With r2SCAN+U, we obtain for Mn9Fe4O24 (Cm) a net magnetic moment of 17.00 μB/formula unit. Calculations on Zn2In2Se5 (Pc) with r2SCAN+rVV10 yield a magnetic moment of 0.00 μB per formula unit. Calculations on InSi23 (Pm-3n) with r²SCAN yield a net magnetic moment of 0.00 μB per formula unit. Calculations on MoCo7 (P-6m2) with HSE06 (remark: another spin order may be lower) yield a net moment per formula unit of 11.76 μB. With r²SCAN, we obtain for MnPt3Ni4 (P4/mmm) (remark: not the ground state) a total spin moment of 8.33 μB per formula unit. Calculations on Cs5Ni2Fe3O10 (I-42d) with r2SCAN+U yield a magnetic moment per formula unit of 0.00 μB. With r2SCAN+U, we obtain for Ca2TiVO6 (C2/m) a total spin moment of 0.00 μB per formula unit. Calculations on Cs3Sr2F7 (I4/mmm) with r²SCAN yield a total spin moment of 0.00 μB/formula unit. With r²SCAN, we obtain for Sr3NiH2O3 (Pmm2) a magnetic moment of 0.00 μB/formula unit. With r²SCAN, we obtain for ScTi5N6 (C2/m) a net magnetic moment of 0.00 μB per formula unit. Calculations on Cd2TiSn2O8 (C2/m) with r²SCAN yield a magnetic moment per formula unit of 0.00 μB. Calculations on NaMnSiO4 (Pnma) with PBE+U yield a total magnetic moment of 4.00 μB/formula unit. With LDA (VWN), we obtain for CoRu (P4/mmm) (remark: doubtful) a magnetic moment of 0.00 μB per formula unit. Calculations on CaTm3Mn4Si4 (P4mm) with r²SCAN (remark: 4f moments left out) yield a net moment of 0.00 μB per formula unit. Calculations on Li6Nb5SbF36 (P3) with r2SCAN+rVV10 yield a net moment of 0.00 μB per formula unit. Calculations on Na6Cu3Ti2GeO12 (Pc) with r2SCAN+U (remark: the magnetic order is undecided) yield a total spin moment of 3.00 μB/formula unit. With r²SCAN, we obtain for Li3Pb2 (I4/mmm) a total magnetic moment of 0.00 μB/formula unit. Calculations on AcTh2P2 (I41/amd) with r²SCAN yield a net moment of 0.00 μB/formula unit. With r2SCAN+U, we obtain for TiTa2O6 (C2/m) a magnetic moment per formula unit of 0.00 μB. Calculations on Ba3ScCo2O9 (P-3m1) with r²SCAN (remark: another spin order may be lower) yield a magnetic moment per formula unit of 6.91 μB. With WC, we obtain for Pb2ZnOsO6 (I4/m) (remark: another spin order may be lower) a net moment of 1.40 μB/formula unit. With v2-sregTM, we obtain for zircon GdVO4 (remark: other calculations of this phase find no net moment) a magnetic moment of 7.00 μB/formula unit. Calculations on FePdF6 (P4/mmm) with r2SCAN+U yield a total spin moment per formula unit of 0.00 μB. Calculations on Ba2Fe2Ge2N (C2/m) with r²SCAN yield a net magnetic moment of 0.00 μB/formula unit. Calculations on V6O11 (P-1) with r2SCAN+rVV10 yield a magnetic moment per formula unit of 8.00 μB. With r2SCAN+rVV10, we obtain for GeTeSe (I41/a) a net moment per formula unit of 0.00 μB. Calculations on TiSnS2 (R-3m) with r²SCAN yield a net moment per formula unit of 0.00 μB. Calculations on NaClF2 (P3121) with r²SCAN yield a magnetic moment of 0.00 μB/formula unit. With WC, we obtain for MnCo3Ga2 (Cmmm) (remark: other calculations of this phase find no net moment) a net magnetic moment of 4.38 μB/formula unit. With HSE06, we obtain for Fe3PbGe2 (P-6m2) (remark: another spin order may be lower) a magnetic moment per formula unit of 8.36 μB. Calculations on Y3Sn (P63/mmc) with PBE yield a total magnetic moment per formula unit of 1.19 μB. With PBE, we obtain for Fe5Ni (Cmmm) a total magnetic moment of 13.50 μB per formula unit.